With r2SCAN+rVV10, we obtain for C10H22PPt (P-1) a principal EFG component Vzz at the P site of 3.51 ×10²¹ V/m² and a phosphorus electric field gradient (EFG) asymmetry parameter of 0.12.